InRh₆SmB₂ (space group No. 225) | r2SCAN meta-GGA (remark: 4f moments left out; the magnetic order is undecided) | largest atomic moment 0.18 μB | magnetisation 0.08 T | size of the spin polarisation at Fermi level 1 % | lead of parallel spins over the best other order 1 meV per magnetic atom
Cs2MnV2O6Br2 (space group Cmm2) | r2SCAN meta-GGA | largest atomic moment 3.95 μB | magnetisation 0.00 T | lead of parallel spins over the best other order -35 meV per magnetic atom
BeFe (space group No. 221) | DFT (PBE) | largest atomic moment 1.71 μB | magnetisation 1.07 T | size of the spin polarisation at Fermi level 77 % | lead of parallel spins over the best other order 42 meV per magnetic atom
PdMnSrAs₂ (space group No. 123) | r2SCAN meta-GGA | largest atomic moment 3.94 μB | magnetisation 0.00 T | size of the spin polarisation at Fermi level 0.0 % | lead of parallel spins over the best other order -370 meV per magnetic atom